Computed values

When P4132 Ta3Al2C(110) on Fm-3m K2PdCl6(110) is calculated with r2SCAN+rVV10 (remark: this method failed a lab check: work of separation), the work of separation is 2.05 J/m².

When Fd-3m ZrMo2(100) on R-3m As(0001) is calculated with r2SCAN+rVV10, the work of separation is 3.28 J/m², the shortest distance across is 2.46 Å and the contact potential is -0.90 eV.

When rhombohedral Bi2Te3 (0001) with a cubic GeTe (111) overlayer is calculated with r2SCAN+rVV10, the work of separation is 0.438 J/m², the shortest distance across is 3.11 Å and the interface dipole is 0.177 eV.

We ran r2SCAN+rVV10 on tetragonal MgF2 (101) with a hexagonal MoS2 (0001) overlayer and found that its work of separation is 0.29 J/m², its shortest distance across is 2.98 Å and its interface dipole is -0.06 eV.

When hexagonal BN (0001) with a cubic PbS (100) overlayer is calculated with r2SCAN+rVV10, the work of separation is 0.36 J/m², the shortest distance across is 3.47 Å and the interface dipole is 0.27 eV.

When tetragonal AlInP2 (100) [zincblende (110)] with a tetragonal Ba2ZrO4 (001) overlayer is calculated with r2SCAN+rVV10, the work of separation is 0.807 J/m², the shortest distance across is 1.73 Å and the interface dipole is -2.63 eV.

When hexagonal InN (10-10) with an orthorhombic Pd2B (101) overlayer is calculated with r2SCAN+rVV10 (remark: this method failed a lab check: work of separation), the work of separation is 2.28 J/m².

We ran r2SCAN+rVV10 on tetragonal Ga2AsP (100) [zincblende (110)] with a β-Ag2MoO4 (110) overlayer and found that its work of separation is 1.12 J/m², its shortest distance across is 1.92 Å and its interface dipole is -0.06 eV.

We ran r2SCAN+rVV10 on pyrochlore La2Zr2O7 (110) with a cubic GaSb (110) overlayer and found that its work of separation is 0.511 J/m², its shortest distance across is 1.90 Å and its interface dipole is 1.31 eV.

When orthorhombic BaCl2 (001) with an orthorhombic PbCl2 (001) overlayer is calculated with r2SCAN+rVV10, the work of separation is 0.689 J/m², the shortest distance across is 2.99 Å and the interface dipole is 0.0375 eV.

We ran r2SCAN+rVV10 on NiAl (110)/β-gallia-structured Ga2O3 (010) (remark: this method failed its lab check) and found that its work of separation is 2.86 J/m², its work of adhesion (at most twice the metal's surface energy) is 2.86 J/m² and its contact angle is 64 degrees.

When rhombohedral NaTlO2 (10-14) with a tetragonal SnO2 (110) overlayer is calculated with r2SCAN+rVV10, the work of separation is 1.74 J/m², the shortest distance across is 2.05 Å and the interface dipole is 2.27 eV.

When rhombohedral BaTiO3 (11-20) with a cubic MgTe2 (110) overlayer, coincidence cell 2 is calculated with r2SCAN+rVV10, the work of separation is 0.949 J/m², the shortest distance across is 1.93 Å and the interface dipole is 1.02 eV.

When Fd-3m Si(110) on F-43m AlP(110) is calculated with r2SCAN+rVV10, the work of separation is 2.73 J/m², the shortest distance across is 2.29 Å and the interface dipole is 0.40 eV.

We ran r2SCAN+rVV10 on Fm-3m PtSn2(110) on I4/mcm Zr2Si(001) and found that its work of separation is 2.88 J/m², its shortest distance across is 2.72 Å and its contact potential is 0.39 eV.

When Fm-3m ZrC(100) on P-3m1 Nd2O3(0001) is calculated with r2SCAN+rVV10 (remark: this method failed a lab check: work of separation), the work of separation is 1.43 J/m².